First-principles data

## GaMo4S8 (F-43m)
r2SCAN results
gallium 4s occupation number per atom: 1.0
occupied Ga 4s band center relative to the valence band maximum: -8.50 eV
gallium 4p occupation number per atom: 1.7
molybdenum 4d occupation number per atom: 5.1
occupied Mo 4d band center relative to the valence band maximum: -2.88 eV
sulfur 3p occupation number per atom: 4.4